formula; case; functional; remark; all-valley density-of-states mass m_DOS at 300 K [m_0]; effective DOS at 300 K [×10¹⁹ per cm³]; modelled thermoelectric power at 1 × 10¹⁸ carriers/cm³ and 300 K [uV/K]; modelled peak thermoelectric power factor at 300 K [μW/(cm K²)]; high-frequency dielectric constant ε∞; static dielectric constant ε0
alpha-quartz germania; hole carriers; PBEsol on HSE06 bands with spin–orbit coupling; At their thermal speed the carriers would travel less than 0.5 nm between collisions, so transport in bands, which the calculation assumes, doesn't hold; 24; 290; 820; 4.5; 2.80; 6.0